Crystal  Symmetry  Functional  Result
Cl2Yb  Fm-3m, #225  DD-r2SCANH with spin-orbit coupling  minimum direct energy gap less the fundamental gap with the dielectric-dependent hybrid DD-r²SCANH 0.00 eV
Ni6PdPt  P4/mmm, #123  PBE  maximum local magnetic moment 0.79 Bohr magnetons; saturation magnetization 0.60 T; absolute DOS spin polarization at E_F 79 %; energy of the lowest non-ferromagnetic order relative to the ferromagnetic state 61 meV per magnetic atom